According to the Wannier-Mott model (on r²SCAN's masses and permittivity), zinc blende BP (space group F4̄3m) (remark: by the Wannier-Mott model) has a calculated excitonic binding energy entering the optical bandgap of 0.03 eV. At the G0W0 with the Bethe-Salpeter equation (from r²SCAN) level, CsGaS₂-mC16 shows a calculated excitonic binding energy entering the optical bandgap of 0.77 eV. According to the Wannier-Mott model (on r²SCAN's masses and permittivity), rhombohedral AlBiO₃ (remark: by the Wannier-Mott model) has a calculated excitonic binding energy entering the optical bandgap of 0.18 eV.